Simulation summary

With r2SCAN with HSE06 band edges, we obtain for v_{Sn} in Cu2ZnSnSeS3 (P1, No. 1) (remark: further charges may be stable) a trap level Et − Ev (2+/+) of 0.23 eV, a trap depth Ec − Et (2+/+) of 0.93 eV, a trap level Et − Ev (+/2−) of 0.61 eV and a trap depth Ec − Et (+/2−) of 0.55 eV.

Calculations on Rb3ThU2O9 (P3m1, No. 156) with r2SCAN+U yield an energy separation to the next valence band of the same spin of 0.93 eV and an energy offset to the valence-band maximum of the other spin channel of 0.88 eV.

With r2SCAN+rVV10, we obtain for ordered Mg0.25Zn0.75Te (I-42m, No. 121) a rate of change of the top mode's frequency with pressure of 8.4 cm-1/GPa, a γi of the highest-frequency mode of 1.53, a lowest Grüneisen parameter among modes from 50 cm-1 upward of -1.9 and a volumetric elastic modulus of 48 GPa.

Calculations on the (001) surface plane of CaNiGa6 (P4/mmm, No. 123) (top layer half a plane of Ca, then Ga) with r2SCAN meta-GGA yield a surface formation energy of 0.98 J/m^2.